When CrN in I41md is calculated with r2SCAN (remark: The state that began with all its spins parallel has moments of quite other sizes, and lies 47 meV per spin above this order in r2SCAN, which is far less than in the model. So its spins don't follow the model, and none of these values can be relied on), the mean spins with what they induce (Cr) is 1.36 μB.
When orthorhombic intermetallic CrRuRh2 in Pmm2, orthorhombic is calculated with r2SCAN, the mean spins with what they induce (Cr) is 1.67 μB.
When orthorhombic BaMnS3 (barium manganese sulfide) in Pnma, orthorhombic is calculated with r2SCAN, the mean spins with what they induce (Mn) is 2.9 μB.
We ran r2SCAN+U+rVV10 on trigonal TlBiVCl6 (thallium bismuth vanadium chloride) in P-31c, trigonal and found that its mean spins with what they induce (V) is 3 μB.
When tetragonal intermetallic ScAl in P4/mmm, tetragonal is calculated with r2SCAN, the mean spins with what they induce (Sc) is 0.35 μB.
When KCrP2Se2S5 in C2 is calculated with r2SCAN+rVV10, the mean spins with what they induce (Cr) is 3 μB.
We ran r2SCAN on monoclinic GdCBr in C2/m, monoclinic and found that its mean spins with what they induce (Gd) is 7.06 μB.
We ran r2SCAN+U+rVV10 on trigonal CsTlWBr6 (cesium thallium tungsten bromide) in P-31c, trigonal and found that its mean spins with what they induce (W) is 2 μB.
When monoclinic Na2Mn(CO3)(PO4) in P21/m, monoclinic is calculated with r2SCAN+U, the mean spins with what they induce (Mn) is 4 μB.
We ran r2SCAN+U on rhombohedral SrMnF6 (strontium manganese fluoride) in R-3m, rhombohedral and found that its mean spins with what they induce (Mn) is 3 μB.
When triclinic Ni(H3PO4)2(H2PO4)2 in P-1, triclinic is calculated with r2SCAN+U+rVV10, the mean spins with what they induce (Ni) is 2 μB.
When tetragonal Sr2ScCrAsO3 in P4/nmm, tetragonal is calculated with r2SCAN (remark: With all its spins parallel, the crystal lies 198 meV per spin above this order in r2SCAN, which is far more than in the model. So its spins don't follow the model, and none of these values can be relied on), the mean spins with what they induce (Cr) is 2.98 μB.